- LaSc2S3 in P-3m1: r2SCAN (remark: metallic, and in good metals electrons carry most of the heat) electronic part of the thermal conductivity at 300 K derived from the electrical resistivity via the W–F law 26 W/(m K), ratio of bulk to shear moduli (K/G) 1.87, longitudinal sound velocity 6.05 km/s, transverse sound velocity 3.38 km/s, Debye velocity 3.76 km/s, ΘD 412 K, theoretical minimum κL 0.96 W/(m K)
- ScMo5 in Cmmm: r2SCAN (remark: metallic, and in good metals electrons carry most of the heat) electronic part of the thermal conductivity at 300 K derived from the electrical resistivity via the W–F law 81 W/(m K), ratio of bulk to shear moduli (K/G) 2.22, longitudinal sound velocity 6.15 km/s, transverse sound velocity 3.26 km/s, Debye velocity 3.64 km/s, ΘD 429 K, theoretical minimum κL 1.1 W/(m K)
- La2Cu2Sn in Cmmm: r2SCAN (remark: metallic, and in good metals electrons carry most of the heat) carrier thermal conductivity LσT at 300 K calculated with PBEsol 10 W/(m K), ratio of bulk to shear moduli (K/G) 2.80, longitudinal sound velocity 3.63 km/s, transverse sound velocity 1.79 km/s, Debye velocity 2.01 km/s, ΘD 206 K, theoretical minimum κL 0.48 W/(m K)
- Ti2NbAl3 in Cmmm: r2SCAN (remark: metallic, and in good metals electrons carry most of the heat) electronic part of the thermal conductivity at 300 K derived from the electrical resistivity via the W–F law 37 W/(m K), ratio of bulk to shear moduli (K/G) 1.73, longitudinal sound velocity 7.13 km/s, transverse sound velocity 4.07 km/s, Debye velocity 4.53 km/s, ΘD 533 K, theoretical minimum κL 1.3 W/(m K)
- Ag2Al5 in R-3m: r2SCAN (remark: metallic, and in good metals electrons carry most of the heat) electronic part of the thermal conductivity at 300 K derived from the electrical resistivity via the W–F law 100 W/(m K), ratio of bulk to shear moduli (K/G) 2.89, longitudinal sound velocity 5.30 km/s, transverse sound velocity 2.58 km/s, Debye velocity 2.90 km/s, ΘD 340 K, theoretical minimum κL 0.91 W/(m K)
- Co3Ru in P-6m2, at 300 K: r2SCAN (remark: metallic, and in good metals electrons carry most of the heat; the lattice part leaves out scattering by electrons, so may be too high) carrier thermal conductivity LσT at 300 K calculated with PBEsol 46 W/(m K), κL,a 9.4 W/(m K), lattice contribution to the b-axis thermal conductivity 9.4 W/(m K), lattice thermal conductivity along [001] 6.3 W/(m K)
- La3V2N6 in I4/mmm: r2SCAN (remark: metallic, and in good metals electrons carry most of the heat) electronic part of the thermal conductivity at 300 K derived from the electrical resistivity via the W–F law 10 W/(m K), ratio of bulk to shear moduli (K/G) 1.87, longitudinal sound velocity 6.53 km/s, transverse sound velocity 3.65 km/s, Debye velocity 4.06 km/s, ΘD 504 K, theoretical minimum κL 1.3 W/(m K)
- CaAg2GeSi in I4mm: r2SCAN (remark: metallic, and in good metals electrons carry most of the heat) electronic part of the thermal conductivity at 300 K derived from the electrical resistivity via the W–F law 72 W/(m K), ratio of bulk to shear moduli (K/G) 2.04, longitudinal sound velocity 4.66 km/s, transverse sound velocity 2.54 km/s, Debye velocity 2.83 km/s, ΘD 312 K, theoretical minimum κL 0.74 W/(m K)
- ScSn2 in I4_1/amd: r2SCAN (remark: metallic, and in good metals electrons carry most of the heat) electronic part of the thermal conductivity at 300 K derived from the electrical resistivity via the W–F law 24 W/(m K), ratio of bulk to shear moduli (K/G) 1.78, longitudinal sound velocity 4.25 km/s, transverse sound velocity 2.41 km/s, Debye velocity 2.68 km/s, ΘD 278 K, theoretical minimum κL 0.61 W/(m K)
- Ga2Ti7O6 in C2/m, at 300 K: r2SCAN (remark: metallic, and in good metals electrons carry most of the heat; the lattice part leaves out scattering by electrons, so may be too high) electronic part of the thermal conductivity at 300 K derived from the electrical resistivity via the W–F law 6.8 W/(m K), κL ∥ a (within one 100 nm grain) 5.2 W/(m K), intragrain lattice thermal conductivity along b for a grain size of 100 nm 9.9 W/(m K), single-grain lattice thermal conductivity κl (c axis, 100 nm grain) 5.7 W/(m K)
- Ta3B2 in P4/mbm: r2SCAN (remark: metallic, and in good metals electrons carry most of the heat) electronic part of the thermal conductivity at 300 K derived from the electrical resistivity via the W–F law 79 W/(m K), ratio of bulk to shear moduli (K/G) 1.37, longitudinal sound velocity 6.00 km/s, transverse sound velocity 3.65 km/s, Debye velocity 4.03 km/s, ΘD 516 K, theoretical minimum κL 1.4 W/(m K)
- titanium monosilicide (TiSi) in Cmcm: r2SCAN (remark: metallic, and in good metals electrons carry most of the heat) electronic part of the thermal conductivity at 300 K derived from the electrical resistivity via the W–F law 43 W/(m K), ratio of bulk to shear moduli (K/G) 1.57, longitudinal sound velocity 8.18 km/s, transverse sound velocity 4.80 km/s, Debye velocity 5.32 km/s, ΘD 646 K, theoretical minimum κL 1.6 W/(m K)
- HoZn3 in Pnma: r2SCAN (remark: metallic, and in good metals electrons carry most of the heat) electronic part of the thermal conductivity at 300 K derived from the electrical resistivity via the W–F law 21 W/(m K), ratio of bulk to shear moduli (K/G) 1.83, longitudinal sound velocity 4.14 km/s, transverse sound velocity 2.33 km/s, Debye velocity 2.59 km/s, ΘD 296 K, theoretical minimum κL 0.72 W/(m K)
- Fe2CoAl in Immm: r2SCAN (remark: metallic, and in good metals electrons carry most of the heat) carrier thermal conductivity LσT at 300 K calculated with PBEsol 67 W/(m K), ratio of bulk to shear moduli (K/G) 1.68, longitudinal sound velocity 6.39 km/s, transverse sound velocity 3.68 km/s, Debye velocity 4.09 km/s, ΘD 534 K, theoretical minimum κL 1.5 W/(m K)
- ordered NbGe0.5Si0.5Sb in P-4m2: r2SCAN (remark: metallic, and in good metals electrons carry most of the heat) electronic part of the thermal conductivity at 300 K derived from the electrical resistivity via the W–F law 31 W/(m K), ratio of bulk to shear moduli (K/G) 1.38, longitudinal sound velocity 5.86 km/s, transverse sound velocity 3.56 km/s, Debye velocity 3.93 km/s, ΘD 441 K, theoretical minimum κL 1.0 W/(m K)
- BaRhGe3 in I4mm: r2SCAN (remark: metallic, and in good metals electrons carry most of the heat) electronic part of the thermal conductivity at 300 K derived from the electrical resistivity via the W–F law 26 W/(m K), ratio of bulk to shear moduli (K/G) 2.01, longitudinal sound velocity 4.45 km/s, transverse sound velocity 2.43 km/s, Debye velocity 2.71 km/s, ΘD 292 K, theoretical minimum κL 0.68 W/(m K)